Calculated properties

| Compound | Symmetry | Method | Result |
|---|---|---|---|
| Rb2MoOF5 | I4mm | r2SCAN+U | magnetisation 0.071 T |
| Na2PuBr5 | Cmcm | r2SCAN+U | magnetisation 0.20 T |
| Mn4GaGeC2 | P-6m2, no. 187 | DFT (r2SCAN) | magnetisation 0.61 T; spin polarisation at Fermi level -18 % |
| ZnMnInS4 | Imma, no. 74 | DFT (r2SCAN) | magnetisation 0.33 T; spin polarisation at Fermi level 100 % |
| MgCoSn2V3(PO4)6 | P1, no. 1 | r2SCAN+U | magnetisation 0.049 T |
| Gd2Cu2Cd | P4/mbm, no. 127 | DFT (r2SCAN) | magnetisation 1.68 T; spin polarisation at Fermi level 16 % |
| CoFe3Cr2(PO4)6 | R3, no. 146 | r2SCAN+U | magnetisation 0.028 T |
| NaMn2AsO6 | R3 | r2SCAN+U | magnetisation 0.88 T |